First-principles data

compound  space group  theory  result
VGa₃O₇  R3m  r2SCAN  unit cell volume (hexagonal axes, 33 atoms) 391.7 Å³; volume per atom 11.87 Å³
In₂Pt₈Se  P4/mmm  PET-OMat-S (machine-learned potential)  unit cell volume (11 atoms) 187.4 Å³